[r2SCAN] Nb4ZnC2 (No. 194): magnetic moment = 0.00 μB/formula unit
[r2SCAN] Cu6MnHfSb6F42 (R-3): magnetic moment = 0.00 μB/formula unit
[r²SCAN+rVV10] Mg6SnSe8 (No. 225): magnetic moment = 0.00 μB/formula unit
[r2SCAN] Hf2NbGe2 (No. 127): net moment = 0.00 μB per formula unit
[r²SCAN+U+rVV10] Fe2RuBr8 (No. 12): magnetic moment = 0.00 μB per formula unit
[LDA] CoAg (No. 194) (remark: another spin order may be lower): net magnetic moment per formula unit = 1.62 μB
[r²SCAN+rVV10] Tb7Cu3Te12 (No. 1) (remark: 4f moments left out): total magnetic moment per formula unit = 0.00 μB
[r²SCAN+U+rVV10] MnInO(AsO4) (No. 15): net magnetic moment per formula unit = 0.00 μB
[r²SCAN+U] MgCo5(P2O7)4 (No. 2): magnetic moment = 0.00 μB/formula unit
[rSCAN] PtCo2Cu3 (P-6m2) (remark: another spin order may be lower): net moment per formula unit = 3.70 μB
[r²SCAN+rVV10] RuSiO5 (No. 3): total spin moment = 0.50 μB per formula unit
[r2SCAN] InMnVF6 (P312) (remark: another spin order may be lower): total magnetic moment = 7.00 μB/formula unit
[r2SCAN] YRh2Zn3 (No. 191): magnetic moment = 0.00 μB per formula unit
[BLYP] Ni5Si (No. 65): magnetic moment = 0.60 μB/formula unit
[r2SCAN] Y4Co2Cu3 (No. 10): net magnetic moment = 0.00 μB per formula unit
[r2SCAN] Fe2Sb (No. 166) (remark: the magnetic order is undecided): magnetic moment = 5.4 μB per formula unit
[r2SCAN] PmMg4Zn2 (Fmmm) (remark: 4f moments left out): net magnetic moment per formula unit = 0.00 μB
[r2SCAN] Eu3Dy2Si3 (No. 127) (remark: 4f moments left out; the magnetic order is undecided): net magnetic moment = 14.93 μB per formula unit
[r2SCAN] InZr3N2 (P63/mmc): magnetic moment per formula unit = 0.00 μB
[r2SCAN] Ca2Pd2O5 (No. 26): total spin moment per formula unit = 0.00 μB
[r2SCAN] BaCu3Al2 (No. 63): net magnetic moment = 0.00 μB/formula unit
[r2SCAN] Sr2GaTaO6 (Fm-3m): total magnetic moment = 0.00 μB/formula unit
[r2SCAN] Ba8HfTi7O24 (No. 107): total magnetic moment = 0.00 μB/formula unit
[PBEsol] NbFeNi2 (No. 139): net magnetic moment per formula unit = 1.73 μB
[optB86b-vdW] W2As4Te3Se (No. 160): magnetic moment per formula unit = 0.00 μB
[r2SCAN] Cs2TiF6 (No. 164): net moment = 0.00 μB/formula unit
[r²SCAN+U+rVV10] Co(OH)2 (C2/m): total spin moment = 0.00 μB/formula unit
[HSE06] CsAgO (No. 139): total magnetic moment = 0.00 μB/formula unit
[r2SCAN] Ta2FePtSn2 (No. 115): magnetic moment = 0.00 μB/formula unit
[HSE06] AgAs2 (C2/m): magnetic moment = 0.00 μB/formula unit
[r²SCAN+rVV10] Co5NiPt3 (No. 157) (remark: another spin order may be lower): magnetic moment = 10.98 μB/formula unit
[HSE06] Gd3InO (Pm-3m) (remark: other calculations of this phase find no net moment): total spin moment = 22.15 μB per formula unit